* Al₄PAsSb₂ (space group Amm2): r2SCAN volume of the conventional unit cell 405.6 Å³, number of atoms in the cell 16, volume per atom 25.35 Å³
* Mg7Se5Te2 (space group R3m): PBEsol unit-cell volume (hexagonal axes, 42 atoms) 1179 Å³
* reidite (zirconium silicate) (space group I4₁/a): PBEsol unit cell volume (24 atoms) 234.6 Å³, volume per atom 9.774 Å³
* germanium disulfide (space group I-42d): HSE06 volume of the conventional unit cell (12 atoms) 296.1 Å³
* PtSe (space group P63/mmc): PBEsol unit cell volume (4 atoms) 73.24 Å³, volume per atom 18.31 Å³
* silver gallium telluride (space group I-42d): PET-MAD-S 1.6 (machine-learned potential) unit cell volume (Z = 4) 492.4 Å³
* ZrAu₂Zn (space group P4/mmm): PBEsol unit cell volume 68.50 Å³, number of atoms in the cell 4
* RbK₂PtO₄ (space group I-4m2): PBEsol volume of the conventional unit cell (16 atoms) 286.8 Å³
* stishovite (silica): LDA+U volume of the conventional unit cell 46.32 Å³, number of formula units Z 2
* Hg3SnO2F6 (space group P-3m1): r2SCAN+rVV10 unit cell volume 208.8 Å³, number of formula units Z 1, volume per atom 17.40 Å³
* Hf₂WSi₂Ge (space group Cmmm): r2SCAN unit-cell volume 198.6 Å³, number of formula units Z 2, volume per atom 16.55 Å³
* tetraindium tritelluride (space group Pnnm): optB86b-vdW cell volume 905.5 Å³, number of atoms in the cell 28